FeNiCl₄ (C2/m) was studied in LDA, where its highest spin magnetic moment among all atomic sites equals 3.539 μ_B.
WTcCl₆ (C2) was studied in r2SCAN+U+rVV10, where its crystallographic density Dx equals 4.44 g/cm3.
Within PBEsol, BaSr₂Al₃Si₃H₃ (R3) is found to have a polycrystalline longitudinal elastic wave velocity vl of 5.629 km s⁻¹, a shear sound speed (polycrystalline) of 3.478 km s⁻¹ and a Debye temperature ΘD from the average sound velocity of 427.6 K.
Within r2SCAN, Zr4InC3 (R-3m) is found to have a crystallographic density Dx of 6.81 g/cm3, a decomposition energy (negative if stable) of 9 meV per atom, a cohesive energy per atom of 6.93 eV/atom and a total density of states (TDOS) at EF of 0.21 per eV per atom.